Formula & Symmetry & System & Theory & Remark & Result \\
\hline
Hf2InMo & P4/mmm & at 6 GPa & PBEsol+DMFT & - & electronic specific heat coefficient 5.400 mJ/(mol K²) \\
Ba3AlSb3 & Cmce & - & r2SCAN+rVV10 & - & 50 K vibrational entropy 63.0 J/(mol K); 100 K vibrational entropy 146.3 J/(mol K); 200 K vibrational entropy 252.7 J/(mol K); 298 K vibrational entropy 319.2 J/(mol K); 600 K vibrational entropy 439.6 J/(mol K); 1000 K vibrational entropy 527.8 J/(mol K) \\
(010)-oriented CoS4Ti2 surface & C2/m & 8.3 Å film & PBEsol+DMFT & - & electronic specific heat coefficient 27.671 mJ/(mol K²) \\
beta′-AgZn & Pm-3m & - & r²SCAN & - & constant-volume heat capacity (Cv, 50 K) 23.8 J/(mol K); constant-volume heat capacity (Cv, 100 K) 39.6 J/(mol K); constant-volume heat capacity (Cv, 200 K) 47.0 J/(mol K); constant-volume heat capacity (Cv, 298 K) 48.6 J/(mol K); constant-volume heat capacity (Cv, 600 K) 49.6 J/(mol K); constant-volume heat capacity (Cv, 1000 K) 49.8 J/(mol K) \\
BaPd3S4 & Pm-3n & - & r²SCAN & - & formation energy relative to the convex hull 119 meV/atom; atomisation energy per atom 4.11 eV atom⁻¹; density of states at the Fermi level 0.13 per eV per atom; bare Sommerfeld coefficient 2.56 mJ/(mol K²); density ρ 6.02 g/cm3 \\
Ge3La2PdRh4 & P-4m2 & - & r²SCAN & - & formation energy relative to the convex hull 66 meV/atom; atomisation energy per atom 5.39 eV atom⁻¹; density of states at the Fermi level 0.45 per eV per atom; bare Sommerfeld coefficient 10.5 mJ/(mol K²); density ρ 9.03 g/cm3 \\
Ge3Pr2Zn6 & P-62m & - & r²SCAN & - & constant-volume heat capacity (Cv, 50 K) 103 J/(mol K); constant-volume heat capacity (Cv, 100 K) 198 J/(mol K); constant-volume heat capacity (Cv, 200 K) 251 J/(mol K); constant-volume heat capacity (Cv, 298 K) 263 J/(mol K); constant-volume heat capacity (Cv, 600 K) 272 J/(mol K); constant-volume heat capacity (Cv, 1000 K) 273 J/(mol K) \\
HfSTe & P3m1 & - & r2SCAN+rVV10 & - & formation energy relative to the convex hull 20 meV/atom; atomisation energy per atom 5.46 eV atom⁻¹; density of states at the Fermi level 0.04 per eV per atom; bare Sommerfeld coefficient 0.27 mJ/(mol K²); density ρ 7.05 g/cm3; formation energy per atom including spin-orbit coupling -1.370 eV atom⁻¹ \\
RuSb3Zr5 & P63/mcm & - & r²SCAN & - & formation energy relative to the convex hull 82 meV/atom; atomisation energy per atom 5.43 eV atom⁻¹; density of states at the Fermi level 0.94 per eV per atom; bare Sommerfeld coefficient 19.98 mJ/(mol K²); density ρ 7.98 g/cm3; formation energy per atom including spin-orbit coupling -0.722 eV atom⁻¹ \\
NiPt12Rh3 & P4/mmm & - & r²SCAN & - & formation energy relative to the convex hull 10 meV/atom; atomisation energy per atom 5.61 eV atom⁻¹; density of states at the Fermi level 1.29 per eV per atom; bare Sommerfeld coefficient 48.5 mJ/(mol K²); density ρ 19.01 g/cm3; formation energy per atom including spin-orbit coupling -0.036 eV atom⁻¹ \\
Ba3Ga2Sn7 & P2/m & - & r²SCAN & - & formation energy relative to the convex hull 119 meV/atom; atomisation energy per atom 3.31 eV atom⁻¹; density of states at the Fermi level 0.45 per eV per atom; bare Sommerfeld coefficient 12.7 mJ/(mol K²); density ρ 6.25 g/cm3; formation energy per atom including spin-orbit coupling -0.424 eV atom⁻¹ \\
CdIn4As4S & R3m & - & r2SCAN+rVV10 & - & 50 K vibrational entropy 67 J/(mol K); 100 K vibrational entropy 156 J/(mol K); 200 K vibrational entropy 293 J/(mol K); 298 K vibrational entropy 385 J/(mol K); 600 K vibrational entropy 554 J/(mol K); 1000 K vibrational entropy 681 J/(mol K) \\
GeTiY & P4/nmm & - & PBEsol+DMFT & - & electronic specific heat coefficient 8.385 mJ/(mol K²) \\
CeGe4La & I-4m2 & - & r²SCAN & - & formation energy relative to the convex hull 26 meV/atom; atomisation energy per atom 4.61 eV atom⁻¹; density of states at the Fermi level 0.44 per eV per atom; bare Sommerfeld coefficient 6.24 mJ/(mol K²); density ρ 6.66 g/cm3 \\
Al2Cu3Th & Cmmm & - & r²SCAN & - & formation energy relative to the convex hull 0.0 meV/atom; atomisation energy per atom 4.56 eV atom⁻¹; density of states at the Fermi level 0.34 per eV per atom; bare Sommerfeld coefficient 4.86 mJ/(mol K²); density ρ 8.05 g/cm3; formation energy per atom including spin-orbit coupling -0.425 eV atom⁻¹ \\
Ru3Ta & P63/mmc & - & PBEsol+DMFT & - & electronic specific heat coefficient 14.704 mJ/(mol K²) \\
Al2MoO6 & P42/mnm & - & r²SCAN & - & constant-volume heat capacity (Cv, 50 K) 9.0 J/(mol K); constant-volume heat capacity (Cv, 100 K) 39.6 J/(mol K); constant-volume heat capacity (Cv, 200 K) 109.8 J/(mol K); constant-volume heat capacity (Cv, 298 K) 153.9 J/(mol K); constant-volume heat capacity (Cv, 600 K) 201.6 J/(mol K); constant-volume heat capacity (Cv, 1000 K) 216.0 J/(mol K) \\
Br2Se & Fd-3m & - & r2SCAN+rVV10 & - & formation energy relative to the convex hull 233 meV/atom; atomisation energy per atom 1.78 eV atom⁻¹; density of states at the Fermi level 0.14 per eV per atom; bare Sommerfeld coefficient 0.96 mJ/(mol K²); density ρ 1.89 g/cm3 \\
LaSbSn2 & P4/mmm & - & r2SCAN+rVV10 & - & formation energy relative to the convex hull 118 meV/atom; atomisation energy per atom 4.13 eV atom⁻¹; density of states at the Fermi level 0.59 per eV per atom; bare Sommerfeld coefficient 5.60 mJ/(mol K²); density ρ 7.51 g/cm3; formation energy per atom including spin-orbit coupling -0.643 eV atom⁻¹ \\
NbPt6Zn & P4/mmm & - & r²SCAN & - & formation energy relative to the convex hull 0.0 meV/atom; atomisation energy per atom 5.86 eV atom⁻¹; density of states at the Fermi level 0.50 per eV per atom; bare Sommerfeld coefficient 9.36 mJ/(mol K²); density ρ 18.14 g/cm3; formation energy per atom including spin-orbit coupling -0.584 eV atom⁻¹ \\
AlCu3S4 & I-42m & +0.75% uniaxial strain along [001] & PBEsol+DMFT & - & electronic specific heat coefficient 15.264 mJ/(mol K²) \\
CdLa4Ru & F-43m & - & r²SCAN & - & formation energy relative to the convex hull 0.0 meV/atom; atomisation energy per atom 4.18 eV atom⁻¹; density of states at the Fermi level 0.98 per eV per atom; bare Sommerfeld coefficient 13.86 mJ/(mol K²); density ρ 7.12 g/cm3 \\
LiMoTa2 & P4/mmm & - & PBEsol+DMFT & - & electronic specific heat coefficient 7.744 mJ/(mol K²) \\
(100)-oriented Ni8Sb surface & I4/mmm & 11.3 Å film & PBEsol+DMFT & - & electronic specific heat coefficient 83.115 mJ/(mol K²) \\
Al2RhRu & P4/mmm & - & PET-OMAD-S (machine-learned potential) & - & lowest zone-centre optic mode frequency (negative when imaginary) 156.2 cm^-1; orientation-averaged linear thermal expansion coefficient αL(300 K) 8.539 ppm/°C; CTE perpendicular to c at 300 K 8.829 ppm/°C; αc at 300 K 7.958 ppm/°C; mode-averaged Grüneisen parameter at T = 300 K 1.806; constant-pressure heat capacity at 300 K 89.84 J/(mol K) \\
GeNi2Sc & Cmcm & - & r²SCAN & - & formation energy relative to the convex hull 67 meV/atom; atomisation energy per atom 4.90 eV atom⁻¹; density of states at the Fermi level 0.43 per eV per atom; bare Sommerfeld coefficient 4.08 mJ/(mol K²); density ρ 6.91 g/cm3 \\
CoPdPtTe6 & P312 & - & PBEsol+DMFT & - & electronic specific heat coefficient 8.595 mJ/(mol K²) \\
Co3Cu2Ni & Pm & - & PBEsol+DMFT & - & electronic specific heat coefficient 175.20 mJ/(mol K²) \\
YbPdSn & Pnma & - & r²SCAN & - & formation energy relative to the convex hull 0.0 meV/atom; atomisation energy per atom 4.02 eV atom⁻¹; density of states at the Fermi level 0.91 per eV per atom; bare Sommerfeld coefficient 6.42 mJ/(mol K²); density ρ 10.01 g/cm3; formation energy per atom including spin-orbit coupling -0.906 eV atom⁻¹ \\
Hf2OPd & Cmcm & on the lattice of Hf2PdN & PBEsol+DMFT & - & electronic specific heat coefficient 2.788 mJ/(mol K²) \\
Co4Ge6Mg & I-42m & - & r²SCAN & - & formation energy relative to the convex hull 0.0 meV/atom; atomisation energy per atom 4.11 eV atom⁻¹; density of states at the Fermi level 0.26 per eV per atom; bare Sommerfeld coefficient 6.6 mJ/(mol K²); density ρ 7.22 g/cm3 \\
amorphous tantalum lanthanum oxide (La/(Ta+La) = 0.43) & - & - & r2SCAN+rVV10 & a learned potential made the glass & vibrational entropy (300 K) 2.72 k_B per atom; phonon zero-point energy 64.3 meV/atom \\